Computed values

Pb2(C2O4)Cl2 in C2/m by r²SCAN → isochoric heat capacity (50 K) 69 J/(mol K), isochoric heat capacity (100 K) 119 J/(mol K), isochoric heat capacity (200 K) 161 J/(mol K), isochoric heat capacity (298 K) 182 J/(mol K), isochoric heat capacity (600 K) 217 J/(mol K), isochoric heat capacity (1000 K) 234 J/(mol K)
Sc2MgHg in Fm-3m by r²SCAN → energy above hull 58 meV/atom, cohesive energy 2.83 eV/atom, states at Fermi level 0.71 per eV per atom, unenhanced Sommerfeld coefficient 6.72 mJ/(mol K²), density 5.99 g/cm³, formation energy with spin-orbit coupling -0.310 eV/atom
Sr2PdPt3Zn4 in P-4m2 by r²SCAN → energy above hull 0.0 meV/atom, cohesive energy 3.80 eV/atom, states at Fermi level 0.31 per eV per atom, unenhanced Sommerfeld coefficient 7.2 mJ/(mol K²), density 9.64 g/cm³, formation energy with spin-orbit coupling -0.711 eV/atom
chalcopyrite ZnSiN2 by r²SCAN → vibrational entropy (50 K) 2.0 J/(mol K), vibrational entropy (100 K) 10.4 J/(mol K), vibrational entropy (200 K) 32.0 J/(mol K), vibrational entropy (298 K) 53.6 J/(mol K), vibrational entropy (600 K) 106.4 J/(mol K), vibrational entropy (1000 K) 153.2 J/(mol K)
MgIn15Bi4 in P4/mmm by r2SCAN+rVV10 → cohesive energy 2.57 eV/atom, states at Fermi level 0.42 per eV per atom, unenhanced Sommerfeld coefficient 19.8 mJ/(mol K²), density 7.88 g/cm³, formation energy with spin-orbit coupling 0.007 eV/atom
SrWN3 in C2/m by r²SCAN → vibrational entropy (50 K) 9.0 J/(mol K), vibrational entropy (100 K) 31.5 J/(mol K), vibrational entropy (200 K) 73.0 J/(mol K), vibrational entropy (298 K) 106.5 J/(mol K), vibrational entropy (600 K) 179.5 J/(mol K), vibrational entropy (1000 K) 239.5 J/(mol K)
La5InSi2 in I4/mcm by r²SCAN → energy above hull 0.0 meV/atom, cohesive energy 4.56 eV/atom, states at Fermi level 0.84 per eV per atom, unenhanced Sommerfeld coefficient 15.92 mJ/(mol K²), density 5.87 g/cm³
Sr2Rh3IrGe4 in P-4m2 by r²SCAN → energy above hull 0.0 meV/atom, cohesive energy 5.08 eV/atom, states at Fermi level 0.25 per eV per atom, unenhanced Sommerfeld coefficient 6.0 mJ/(mol K²), density 8.42 g/cm³, formation energy with spin-orbit coupling -0.816 eV/atom
Ti2TaBi in P4/mmm by PBEsol+DMFT → electronic heat capacity coefficient γ 8.468 mJ/(mol K²)
MgHf2Zr3N6 in C2/m by r²SCAN → energy above hull 25 meV/atom, cohesive energy 6.86 eV/atom, states at Fermi level 0.25 per eV per atom, unenhanced Sommerfeld coefficient 7.0 mJ/(mol K²), density 8.79 g/cm³, formation energy with spin-orbit coupling -1.842 eV/atom
Ni2AsSe2 in P63/mmc, two-dimensional crystal, 4L by PBEsol+DMFT → electronic heat capacity coefficient γ 7.200 mJ/(mol K²)
AlSnO2 in P1 by PET-MAD, harmonic, at constant volume, on a structure that the potential relaxed and DFT didn't → harmonic heat capacity at 298 K by a learned potential 73.6 J/(mol K)
B19 MoRh by GGA-PBEsol → lowest optical phonon at the zone centre (negative if imaginary) 79.86 cm⁻¹, mean linear thermal expansion coefficient at 300 K 6.800 10⁻⁶/K, mean Grüneisen parameter at 300 K 2.172, heat capacity at constant pressure at 300 K 48.42 J/(mol K), entropy at 298.15 K 60.66 J/(mol K)
Ru2CoCuAl2 in P4/mmm by PBEsol+DMFT → electronic heat capacity coefficient γ 19.374 mJ/(mol K²)
W3Pt2N in P4132 by r²SCAN → energy above hull 50 meV/atom, cohesive energy 6.96 eV/atom, states at Fermi level 0.22 per eV per atom, unenhanced Sommerfeld coefficient 3.18 mJ/(mol K²), density 19.64 g/cm³, formation energy with spin-orbit coupling -0.258 eV/atom
α-CuGaO2 by r²SCAN → mean linear thermal expansion coefficient at 300 K 6.416 10⁻⁶/K, thermal expansion coefficient across the c axis at 300 K 8.551 10⁻⁶/K, thermal expansion coefficient along the c axis at 300 K 2.147 10⁻⁶/K, mean Grüneisen parameter at 300 K 1.102, heat capacity at constant pressure at 300 K 77.04 J/(mol K), entropy at 298.15 K 80.52 J/(mol K) [measured: standard entropy = 83.3 J/(mol K) (298 K)]